Simulation summary

[r2SCAN+D3(BJ)] strontium calcium oxide Sr5CaO6 (C2/m), P(O) center (site 2 of 2), site fraction 1/24: substitution energy E_sub = 6.67 eV
[r2SCAN] Al2Ca4Si2O11 (C2), neutral V(Si) center, at the Si-rich extreme: unrelaxed E_form = 15.49 eV, total magnetic moment change ΔM = 2 μ_B
[r2SCAN+rVV10] copper palladium chloride CuPdCl4 (P-1): electron density-of-states effective mass = 6.7 m_e, effective density of states in the conduction band at 300 K = 4.4e+20 cm^-3, E(next same-spin CB) − E(lowest CB) = 0.63 eV, hole effective mass m_h* = 2.7 m_e, hole DOS effective mass = 3.0 m_e, effective DOS N_v (T = 300 K) = 1.3e+20 cm^-3
[r2SCAN] intermetallic Y12Cu5Bi (Immm): Y 4d PDOS per atom integrated over occupied states = 2.1, mean energy of the filled yttrium 4d states measured from the Fermi level = -1.45 eV, Cu 3d PDOS per atom integrated over occupied states = 9.7, mean energy of the filled copper 3d states measured from the Fermi level = -3.44 eV, Bi 6s PDOS per atom integrated over occupied states = 1.7, mean energy of the filled bismuth 6s states measured from the Fermi level = -11.45 eV
[PET-OMat-S (machine-learned potential)] scandium sesquiselenide (Sc2Se3) (P2_1/m): lowest ω_opt(Γ) (< 0 if imaginary) = 57.60 cm^-1, average lattice thermal conductivity at 300 K = 2.843 W/m-K, κ_l,avg (300 K, no isotope scattering) = 2.873 W/m-K
[derived from diffusion Monte Carlo on cohesion (with LDA's fixed nodes) and from the RPA on formation and cohesion (on r2SCAN's orbitals)] NaB3H8 (Pmn21): cohesive-energy deficit in the random-phase approximation (RPA) = 0.17 eV per atom
[rev-vdW-DF2] yttrium silver oxide YAgO2 (P2/m) (remark: doubtful: it includes the strain energy of another functional's geometry): formation energy per atom = -2.36 eV per atom
[r2SCAN] La2ZrO5 (Pnma): incompressibility = 120 GPa
[r2SCAN+SOC] intermetallic CdPtSn (F-43m): volume = 21.6 Å3/atom
[r2SCAN] rubidium copper trifluoride (RbCuF3) (P4/mbm): E(VB) − E(VB−1) in the spin channel of the valence-band maximum = 0.00 eV
[r2SCAN] intermetallic VMn2Zn (P4/mmm): largest sphere-integrated spin magnetic moment = 3.58 μ_B
[r2SCAN+rVV10] La4Sb2N2Se (C2/m): incompressibility = 41 GPa
[r2SCAN with HSE06 band edges] K2Ca6Si4O15 (P2/c), La on Ca's site, site 4g at 0.49 0.23 0.42, in the growth that favours it most (remark: further charges may be stable): E_form (E_F at midgap) = -0.57 eV
[r2SCAN] GdHTe (P-6m2): electron mass m* in the basal (ab) plane = 3.1 m_e, electron effective mass m_e* along the c direction = 1.4 m_e
[r2SCAN] barium calcium gold silicide BaCaAuSi3 (Fmmm) (remark: metallic, and in good metals electrons carry most of the heat): B/G ratio = 1.56, longitudinal sound velocity v_L = 4.91 km/s, speed of sound (transverse waves) = 2.89 km/s, average sound velocity = 3.20 km/s, θ_Debye = 330 K, κ_ph,min = 0.71 W/m-K
[r2SCAN+D3(BJ)] InAlSi2S6 (Cm), [100] axis strained uniaxially by -1.2%: lowest ω_opt(Γ) (< 0 if imaginary) = 62.43 cm^-1